According to r2SCAN, triclinic AgLa4Ru2 (P1) has an electrons per atom (filled shells, La 5d) of 2.1, a band centre from the Fermi level (filled shells, La 5d) of -1.80 eV, an electrons per atom (filled shells, La 4f) of 0.2, a band centre from the Fermi level (filled shells, La 4f) of -1.68 eV, an electrons per atom (filled shells, Ru 4d) of 7.4 and a band centre from the Fermi level (filled shells, Ru 4d) of -2.00 eV.

According to r2SCAN, cubic Ag2AuIn (F-43m) has an electrons per atom (filled shells, Ag 4d) of 9.8, a band centre from the Fermi level (filled shells, Ag 4d) of -5.02 eV, an electrons per atom (filled shells, Au 5d) of 9.7, a band centre from the Fermi level (filled shells, Au 5d) of -4.82 eV, an electrons per atom (filled shells, In 5s) of 1.4 and a band centre from the Fermi level (filled shells, In 5s) of -6.13 eV.

At the r²SCAN+rVV10 level, triclinic C8H7CuIN3 (P-1) shows an electrons per atom (filled shells, Cu 3d) of 9.7, a band centre from the valence band top (filled shells, Cu 3d) of -0.97 eV, an electrons per atom (filled shells, C 2p) of 2.5, a band centre from the valence band top (filled shells, C 2p) of -6.33 eV, an electrons per atom (filled shells, N 2p) of 3.5 and a band centre from the valence band top (filled shells, N 2p) of -6.47 eV.

At the r2SCAN level, tetragonal BaPdSiSn2 (I4mm) shows an electrons per atom (filled shells, Sn 5p) of 2.8, a band centre from the Fermi level (filled shells, Sn 5p) of -3.07 eV, an electrons per atom (filled shells, Si 3p) of 3.0 and a band centre from the Fermi level (filled shells, Si 3p) of -2.90 eV.

At the r2SCAN level, ScPd9Te2 (P4/mmm) shows an electrons per atom (filled shells, Sc 3d) of 1.6, a band centre from the Fermi level (filled shells, Sc 3d) of -2.70 eV, an electrons per atom (filled shells, Pd 4d) of 9.3, a band centre from the Fermi level (filled shells, Pd 4d) of -2.72 eV, an electrons per atom (filled shells, Te 5s) of 1.8 and a band centre from the Fermi level (filled shells, Te 5s) of -12.36 eV.

At the r2SCAN level, orthorhombic InTi (Pmma) shows an electrons per atom (filled shells, Ti 3d) of 2.9, a band centre from the Fermi level (filled shells, Ti 3d) of -1.55 eV, an electrons per atom (filled shells, In 5s) of 1.1, a band centre from the Fermi level (filled shells, In 5s) of -6.51 eV, an electrons per atom (filled shells, In 5p) of 2.4 and a band centre from the Fermi level (filled shells, In 5p) of -3.36 eV.

According to r2SCAN, monoclinic NOP (Cc) has an electrons per atom (filled shells, P 3p) of 1.3, a band centre from the valence band top (filled shells, P 3p) of -7.55 eV, an electrons per atom (filled shells, O 2p) of 4.7, a band centre from the valence band top (filled shells, O 2p) of -5.62 eV, an electrons per atom (filled shells, N 2p) of 4.4 and a band centre from the valence band top (filled shells, N 2p) of -3.27 eV.

At the r2SCAN level, orthorhombic Al5BaCuIr (Imm2) shows an electrons per atom (filled shells, Al 3p) of 2.3 and a band centre from the Fermi level (filled shells, Al 3p) of -3.30 eV.

At the r²SCAN+rVV10 level, monoclinic GeSe3Sr (C2/m) shows an electrons per atom (filled shells, Ge 4s) of 1.3, a band centre from the valence band top (filled shells, Ge 4s) of -9.56 eV, an electrons per atom (filled shells, Ge 4p) of 2.3, an electrons per atom (filled shells, Se 4p) of 4.7 and a band centre from the valence band top (filled shells, Se 4p) of -2.07 eV.

According to r²SCAN+rVV10, Tl3CeSe3 (P21/m) has an electrons per atom (filled shells, Se 4p) of 4.5 and a band centre from the valence band top (filled shells, Se 4p) of -2.77 eV.

According to r²SCAN+rVV10, orthorhombic Cl5K2MgRb (Immm) has an electrons per atom (filled shells, Rb 4p) of 6.0, a band centre from the valence band top (filled shells, Rb 4p) of -8.74 eV, an electrons per atom (filled shells, K 3p) of 6.0, a band centre from the valence band top (filled shells, K 3p) of -11.32 eV, an electrons per atom (filled shells, Cl 3p) of 5.8 and a band centre from the valence band top (filled shells, Cl 3p) of -1.12 eV.

At the r²SCAN+U level, orthorhombic CoCs2F6K (Immm) shows an electrons per atom (filled shells, F 2p) of 5.7 and a band centre from the valence band top (filled shells, F 2p) of -1.75 eV.

According to r2SCAN, cubic CrGaRhZn (F-43m) has an electrons per atom (filled shells, Ga 4s) of 1.2, a band centre from the Fermi level (filled shells, Ga 4s) of -7.35 eV, an electrons per atom (filled shells, Ga 4p) of 2.6 and a band centre from the Fermi level (filled shells, Ga 4p) of -3.62 eV.

According to r²SCAN+rVV10, monoclinic K3NpPb2S6 (C2/m) has an electrons per atom (filled shells, K 3p) of 6.0, a band centre from the valence band top (filled shells, K 3p) of -13.28 eV, an electrons per atom (filled shells, Pb 6s) of 1.9, a band centre from the valence band top (filled shells, Pb 6s) of -6.44 eV, an electrons per atom (filled shells, Pb 6p) of 1.5 and an electrons per atom (filled shells, Np 6d) of 2.5.

At the r²SCAN+U level, cubic Ba2NpO6Ti (Fm-3m) shows an electrons per atom (filled shells, Ti 3d) of 1.9, a band centre from the valence band top (filled shells, Ti 3d) of -4.19 eV, an electrons per atom (filled shells, O 2p) of 4.9 and a band centre from the valence band top (filled shells, O 2p) of -3.22 eV.

According to r²SCAN+U+rVV10, orthorhombic C4H6MnO5 (Pna21) has an electrons per atom (filled shells, O 2p) of 4.8 and a band centre from the valence band top (filled shells, O 2p) of -4.61 eV.